crystal, space group, theory, formation energy [eV per atom]
columbite-type NiNb2O6, -, GGA-PBE, -2.23
Be3HgZn3Se7, No. 160, GGA-PBEsol, -0.59
Zn2SnAs2Po, P3m1, r2SCAN+rVV10, -0.21
C5H5ClISb, No. 11, r2SCAN+D3(BJ)-ATM, 0.08